When YScIrO6 (space group P-31c) is calculated with r²SCAN, the bulk modulus is 154 GPa.
We ran r²SCAN on Sr2Pt2Zn15 (space group R-3m, #166) and found that its bulk modulus is 81 GPa.
We ran r²SCAN on Sc3SiS2 (space group Immm) and found that its bulk modulus is 94 GPa.
When TaRuAgCu (space group Pmmm, #47) is calculated with GGA-PBEsol, the bulk modulus is 210 GPa.
We ran r2SCAN+rVV10 on PdPtS4 (space group C2/m) and found that its bulk modulus is 46 GPa.
When Ca2UO5 (space group P21/c) is calculated with r²SCAN, the bulk modulus is 100 GPa.
We ran r²SCAN on CsCl-type YbIr and found that its bulk modulus is 135 GPa.
We ran PET-OMat-S (machine-learned potential) on In5N2As3 (space group R3m, #160) and found that its bulk modulus is 61 GPa.